Ni5Pt2 (space group C2/m)
functional: PBEsol
unit cell volume: 165.9 Å³
number of formula units Z: 2

Cu2HgGeTeSe3 (space group Cm)
functional: r2SCAN
unit cell volume: 392.5 Å³
number of formula units Z: 2
volume per atom: 24.53 Å³

La2ScInO6 (space group P21/c)
functional: r2SCAN
conventional cell volume: 274.0 Å³
number of atoms in the cell: 20

Gd2W4O15 (space group P21/c)
functional: r2SCAN+rVV10
unit cell volume (Z = 2): 669.5 Å³

GdPt2 (space group Imma)
functional: r2SCAN
unit cell volume: 244.6 Å³
number of formula units Z: 4
volume per atom: 20.38 Å³

GaAl2BaSi (space group I4mm)
functional: HSE06
conventional cell volume (Z = 2): 218.4 Å³
volume per atom: 21.84 Å³

Al3PAs2 (space group C222)
functional: PBE
cell volume: 543.7 Å³
number of atoms in the cell: 24

Al2MgGeN4 (space group I-42m)
functional: PBEsol
volume of the unit cell: 177.6 Å³
number of formula units Z: 2

HfSbTe4 (space group C2/m)
functional: vdW-DF2
unit cell volume: 440.7 Å³
number of formula units Z: 2

AlCuCr (space group P4/nmm)
functional: PBEsol
volume of the unit cell: 73.05 Å³
number of atoms in the cell: 6
volume per atom: 12.17 Å³

LaLiO2 (space group P21/c)
functional: r2SCAN
cell volume (16 atoms): 209.4 Å³

Zr2HfN3 (space group Cm)
functional: PET-OMAD-S (machine-learned potential)
volume of the conventional unit cell (24 atoms): 278.4 Å³

beta-tin Si (space group I41/amd)
functional: PBE
unit cell volume (4 atoms): 61.63 Å³

SnPb4Se2Te3 (space group R3m)
functional: MACE-MPA-0 (machine-learned potential)
unit cell volume (hexagonal axes, 30 atoms): 982.5 Å³

GaInZn3O6 (space group R3m)
functional: PBE
unit cell volume (hexagonal axes): 403.4 Å³
number of atoms in the cell: 33

CsRb2CrH6 (space group Fm-3m)
functional: r2SCAN
unit cell volume (40 atoms): 741.6 Å³
volume per atom: 18.54 Å³

Mn (space group Fm-3m)
functional: PBEsol
remark: doubtful
cell volume V (4 atoms): 41.45 Å³
volume per atom: 10.36 Å³

LiY2Tl (space group Fm-3m)
functional: r2SCAN
volume of the unit cell: 415.8 Å³
number of atoms in the cell: 16

Sr3AsCl3 (space group Pm-3m)
functional: PET-OMAD-S (machine-learned potential)
unit cell volume: 218.4 Å³
number of atoms in the cell: 7
volume per atom: 31.20 Å³

RhTeI (space group C2/m)
functional: r2SCAN+D4
volume of the conventional unit cell (Z = 4): 338.8 Å³
volume per atom: 28.23 Å³

TlCaSr (space group Pnma)
functional: PBEsol
cell volume (Z = 4): 415.2 Å³
volume per atom: 34.60 Å³

NiSi (space group P63/mmc)
functional: GFN1-xTB (tight binding)
unit cell volume (4 atoms): 56.69 Å³
volume per atom: 14.17 Å³

C34H8Cu4F20 (space group P-1)
functional: r2SCAN+rVV10
cell volume: 760.3 Å³
number of formula units Z: 1

AsOF (space group P21/c)
functional: r2SCAN+D3(BJ)
unit cell volume (Z = 4): 189.3 Å³

Ti3GdTe6 (space group R-3)
functional: r2SCAN
unit cell volume (hexagonal axes, Z = 3): 875.7 Å³

VPbRbO4 (space group P21/m)
functional: r2SCAN
cell volume (14 atoms): 274.1 Å³

Al4GaCa5Si5 (space group P-6m2)
functional: r2SCAN
cell volume V: 331.4 Å³
number of formula units Z: 1

MgZnS2 (space group P-4m2)
functional: r2SCAN
volume of the unit cell: 84.20 Å³
number of formula units Z: 1

YLiSeCl2 (space group Cmcm)
functional: r2SCAN
volume of the unit cell (Z = 4): 440.6 Å³
volume per atom: 22.03 Å³

Cs2SiS3 (space group C2/m)
functional: HSE06
unit-cell volume: 827.0 Å³
number of atoms in the cell: 24
volume per atom: 34.46 Å³

BiLaSrS (space group R3m)
functional: HSE06
unit cell volume (hexagonal axes): 388.9 Å³
number of formula units Z: 3

Hg3CdTe4 (space group R3m)
functional: SevenNet-l3i5 (machine-learned potential)
unit cell volume (hexagonal axes): 883.7 Å³
number of atoms in the cell: 24